Computed values

- bismuth triiodide in P-31m, chromium-for-bismuth substitution (Cr(Bi)), μi fixed by the host's decomposition phases: r²SCAN+rVV10 with HSE06 band edges charge-state +2 formation energy (EF at the VB maximum) 0.32 eV, charge-state +1 formation energy (EF at the VB maximum) 0.32 eV, charge-state 0 formation energy (EF at the VB maximum) 0.27 eV, charge-state -1 formation energy (EF at the VB maximum) 2.21 eV
- ZnBe₃Se₄ in P-43m, lithium-for-zinc substitution (Li(Zn)), under the most favorable growth conditions for the defect: r²SCAN with HSE06 band edges (remark: further charges may be stable) charge-state 0 formation energy (EF at the VB maximum) 1.28 eV, charge-state -1 formation energy (EF at the VB maximum) 1.49 eV
- CuAl3P2Se2 in P-4m2, O on P's site, in the growth that favours it most: r²SCAN with HSE06 band edges (remark: further charges may be stable) charge-state +1 formation energy (EF at the VB maximum) 1.80 eV, charge-state 0 formation energy (EF at the VB maximum) 3.06 eV, charge-state -1 formation energy (EF at the VB maximum) 4.27 eV
- Ba₃P₆O₆N₈ in P-3, fluorine-for-oxygen substitution (F(O)), μi fixed by the host's decomposition phases: r²SCAN with HSE06 band edges (remark: further charges may be stable) charge-state 0 formation energy (EF at the VB maximum) 2.56 eV, charge-state -1 formation energy (EF at the VB maximum) 5.06 eV
- Cd₂Ge₂As₃P in C2, oxygen-for-arsenic substitution (O(As)), 4c site (0.25, 0.26, 0.72), most favorable growth conditions for this defect: r²SCAN+rVV10 with HSE06 band edges (remark: further charges may be stable) charge-state +1 formation energy (EF at the VB maximum) 1.68 eV, charge-state 0 formation energy (EF at the VB maximum) 2.10 eV, charge-state -1 formation energy (EF at the VB maximum) 2.46 eV
- calcium magnesium silicide in Pnma, lithium-for-calcium substitution (Li(Ca)), under the most favorable growth conditions for the defect: r²SCAN with HSE06 band edges charge-state 0 formation energy (EF at the VB maximum) 0.40 eV, charge-state -1 formation energy (EF at the VB maximum) 0.40 eV
- Ba₂MgGa₂P₄ in C2/m, barium antisite on the magnesium site (Ba(Mg)), under the most favorable growth conditions for the defect: r²SCAN with HSE06 band edges (remark: further charges may be stable) charge-state +2 formation energy (EF at the VB maximum) -0.04 eV, charge-state 0 formation energy (EF at the VB maximum) 0.92 eV
- B-Ta2O5 in C2/c, Sb on Ta's site, in the growth that favours it most: r²SCAN with HSE06 band edges charge-state -1 formation energy (EF at the VB maximum) 3.99 eV, charge-state -2 formation energy (EF at the VB maximum) 7.41 eV
- In₃AlAs₄ in P-43m, arsenic self-interstitial (Asᵢ), under the most favorable growth conditions for the defect: r²SCAN+rVV10 with HSE06 band edges (remark: further charges may be stable) charge-state +3 formation energy (EF at the VB maximum) 2.12 eV, charge-state +2 formation energy (EF at the VB maximum) 2.40 eV, charge-state +1 formation energy (EF at the VB maximum) 2.57 eV, charge-state 0 formation energy (EF at the VB maximum) 3.00 eV, charge-state -1 formation energy (EF at the VB maximum) 4.12 eV
- W₂MoSe₂S₄ in P-6m2, fluorine-for-selenium substitution (F(Se)), under the most favorable growth conditions for the defect: r²SCAN+rVV10 with HSE06 band edges (remark: further charges may be stable) charge-state +1 formation energy (EF at the VB maximum) 0.28 eV, charge-state 0 formation energy (EF at the VB maximum) 1.33 eV, charge-state -1 formation energy (EF at the VB maximum) 3.16 eV
- rubidium dihydrogen phosphite in P2₁/c, oxygen vacancy defect (v(O)), 4e site (0.33, 0.13, 0.76), in equilibrium with the decomposition products of the host: r²SCAN with HSE06 band edges (remark: further charges may be stable) charge-state +2 formation energy (EF at the VB maximum) -5.56 eV, charge-state 0 formation energy (EF at the VB maximum) 0.32 eV
- Sr₃GaN₃ in P6₃/m, nitrogen self-interstitial (Nᵢ), under the most favorable growth conditions for the defect: r²SCAN with HSE06 band edges charge-state 0 formation energy (EF at the VB maximum) 2.29 eV, charge-state -1 formation energy (EF at the VB maximum) 3.97 eV, charge-state -2 formation energy (EF at the VB maximum) 6.11 eV
- Cd₄BeSe₅ in I-4, vanadium-for-cadmium substitution, under the most favorable growth conditions for the defect: r²SCAN+rVV10 with HSE06 band edges charge-state +3 formation energy (EF at the VB maximum) 0.49 eV, charge-state +2 formation energy (EF at the VB maximum) -0.03 eV, charge-state +1 formation energy (EF at the VB maximum) -0.18 eV, charge-state 0 formation energy (EF at the VB maximum) 1.19 eV, charge-state -1 formation energy (EF at the VB maximum) 4.14 eV
- W₂SeS₃ in Pm, selenium antisite on the tungsten site (Se(W)), 1a (0, 0, 0), allowed μi giving the lowest defect ΔHf: r²SCAN+rVV10 with HSE06 band edges charge-state +2 formation energy (EF at the VB maximum) 4.85 eV, charge-state +1 formation energy (EF at the VB maximum) 3.92 eV, charge-state 0 formation energy (EF at the VB maximum) 3.87 eV, charge-state -1 formation energy (EF at the VB maximum) 4.64 eV, charge-state -2 formation energy (EF at the VB maximum) 5.94 eV, charge-state -3 formation energy (EF at the VB maximum) 8.14 eV
- barium fluorosilicate in R-3m, chromium-for-silicon substitution (Cr(Si)), under the most favorable growth conditions for the defect: r²SCAN with HSE06 band edges charge-state +2 formation energy (EF at the VB maximum) -2.08 eV, charge-state +1 formation energy (EF at the VB maximum) -1.87 eV, charge-state -1 formation energy (EF at the VB maximum) 3.82 eV, charge-state -2 formation energy (EF at the VB maximum) 12.69 eV, charge-state -3 formation energy (EF at the VB maximum) 23.63 eV
- Aurivillius-phase calcium bismuth tantalate in Cmc2₁, tantalum vacancy defect (v(Ta)), under the most favorable growth conditions for the defect: r²SCAN with HSE06 band edges charge-state +3 formation energy (EF at the VB maximum) 3.20 eV, charge-state +2 formation energy (EF at the VB maximum) 4.17 eV, charge-state 0 formation energy (EF at the VB maximum) 6.09 eV, charge-state -1 formation energy (EF at the VB maximum) 7.41 eV, charge-state -2 formation energy (EF at the VB maximum) 9.02 eV, charge-state -5 formation energy (EF at the VB maximum) 14.50 eV